{"compound": "Fm-3m NdTe(100) on Fd-3m Ag2MoO4(110)", "method": "r2SCAN+rVV10 with HSE06 band edges", "remark": "this method failed a lab check: a barrier's change between two metals on one substrate; 4f levels left out", "Schottky barrier to the conduction band [eV]": 0.94, "Schottky barrier to the valence band [eV]": 2.55}